DFT results

orthorhombic KZnAuSe₂ [Cmme, no. 67]; r2SCAN; reciprocal of the direction-averaged inverse hole effective mass: 0.378 m_e; highest Γ-point phonon frequency of the simulation cell: 226.2 cm⁻¹
Pb4GeSe4Te [R3m]; PBEsol (remark: doubtful: the gap is so narrow that the bands may be inverted); reciprocal of the direction-averaged inverse hole effective mass: 0.104 m_e
monoclinic Ca₂Si₃O₈ [C2/m, no. 12]; PBEsol; reciprocal of the direction-averaged inverse hole effective mass: 2.309 m_e
orthorhombic LiCuAlGaSe₄ [Ama2, no. 40]; PBEsol; reciprocal of the direction-averaged inverse hole effective mass: 0.269 m_e; total-energy difference E − E(ordered I-4): 1.495 meV per atom
tetragonal Be₂SnSiAs₄ [I-4, no. 82]; HSE06; reciprocal of the direction-averaged inverse hole effective mass: 0.208 m_e
LiCa2NTe [P4/mmm]; HLE16; reciprocal of the direction-averaged inverse hole effective mass: 0.541 m_e
monoclinic CdSn₂I₃Br₃ [Cm, no. 8]; LDA; reciprocal of the direction-averaged inverse hole effective mass: 0.601 m_e; highest Γ-point phonon frequency of the simulation cell: 153.2 cm⁻¹
tetragonal La₂ZnO₄ [I4/mmm, no. 139]; r2SCAN; reciprocal of the direction-averaged inverse hole effective mass: 0.732 m_e
trigonal Pb₂CdZnSe₄ [P3m1, no. 156]; PBEsol; reciprocal of the direction-averaged inverse hole effective mass: 0.626 m_e
monoclinic KTlIn₂Cl₄ [P2/m, no. 10]; r2SCAN (remark: doubtful); reciprocal of the direction-averaged inverse hole effective mass: 0.420 m_e
Mg3ZnS2Te2 [C2]; PBEsol+D3(BJ)+U; reciprocal of the direction-averaged inverse hole effective mass: 0.574 m_e
triclinic Au₂ZnGeTe₂Se₂ [P1, no. 1]; r2SCAN; reciprocal of the direction-averaged inverse hole effective mass: 0.525 m_e
1T-platinum disulfide [P-3m1, no. 164], shear strain of +6.75% between the [11-20] and [0001] directions; r2SCAN (remark: doubtful); reciprocal of the direction-averaged inverse hole effective mass: 0.515 m_e
Y2ScInN4 [P4/mmm]; r2SCAN (remark: doubtful: the gap is so narrow that the bands may be inverted); reciprocal of the direction-averaged inverse hole effective mass: 0.567 m_e
C2H18CdN2O12S2 [P-1], at 1 GPa; r2SCAN+rVV10+SOC (remark: doubtful); reciprocal of the direction-averaged inverse hole effective mass: 3.794 m_e
cubic sodium niobate [Pm-3m, no. 221]; HSE06 (remark: doubtful); reciprocal of the direction-averaged inverse hole effective mass: 1.500 m_e